First-principles data

PBE predicts that Co6 Ga2 Ge1 Mn3 (P3̄m1, #164) has a cell volume V (Z = 1) of 140.3 Å³.
r2SCAN predicts that Ca1 Cl6 Cs1 La1 (P312, #149) has a unit cell volume (Z = 1) of 346.0 Å³ and a volume per atom of 38.44 Å³.